DFT results

tetragonal Ru2HfIn [P4/mmm] by DFT-r2SCAN => V/N 16.6 Å3/atom